Calculated properties

| Crystal | Space group | Functional | Remark | Result |
|---|---|---|---|---|
| Li2ZnSnF6 | R3, no. 146 | DFT-r2SCAN | - | unit cell volume (hexagonal axes) 344.4 Å³; number of atoms in the cell 30 |
| LiBa2CuAs2 | P-6m2, no. 187 | DFT-r2SCAN | - | unit cell volume 312.1 Å³; number of atoms in the cell 12; volume per atom 26.01 Å³ |
| MgCr3VS8 | R3m, no. 160 | DFT-r2SCAN | - | unit cell volume (hexagonal axes) 731.5 Å³; number of formula units Z 3; volume per atom 18.76 Å³ |
| CuGeO2 | P4/nmm | DFT (LDA) | - | unit cell volume 108.2 Å³; number of formula units Z 2; volume per atom 13.53 Å³ |
| ZrTaVSi6 | P2, no. 3 | DFT-PBE | - | unit cell volume (Z = 1) 132.8 Å³ |
| K3AuS13 | P2/c, no. 13 | r2SCAN+rVV10 | - | unit cell volume (Z = 2) 855.4 Å³ |
| Pt8GeSi3 | P2/m, no. 10 | DFT-PBEsol | - | unit cell volume 186.9 Å³; number of atoms in the cell 12; volume per atom 15.57 Å³ |
| Sr2CrNbO6 | C2/m, no. 12 | DFT-r2SCAN | not the ground state | unit cell volume (Z = 2) 244.7 Å³; volume per atom 12.24 Å³ |
| WO2Cl2 | Pmc2_1, no. 26 | DFT (LDA) | - | unit cell volume (Z = 2) 222.6 Å³ |
| Nb2Mn2FeAl | Cmcm, no. 63 | DFT-PBEsol | - | unit cell volume (24 atoms) 320.0 Å³; volume per atom 13.33 Å³ |
| RbK2LaCl6 | R3 | PET-MAD-S 1.6 (machine-learned potential) | - | unit cell volume (hexagonal axes) 1082 Å³; number of atoms in the cell 30 |
| Cs4AtCl3 | Cmmm, no. 65 | r2SCAN+rVV10 | - | unit cell volume 735.8 Å³; number of atoms in the cell 16 |
| Ta6CN2 | P-31c, no. 163 | PET-OMat-S (machine-learned potential) | - | unit cell volume (18 atoms) 245.1 Å³; volume per atom 13.62 Å³ |
| Cu9Al3Ge | P-42m, no. 111 | DFT-r2SCAN | - | unit cell volume (Z = 4) 646.9 Å³; volume per atom 12.44 Å³ |
| Ag2Pb3 | P-3m1, no. 164 | DFT-PBE | - | unit cell volume 138.9 Å³; number of formula units Z 1 |
| Ag2NiGeS4 | I-4, no. 82 | DFT-PBEsol | - | unit cell volume (16 atoms) 317.0 Å³ |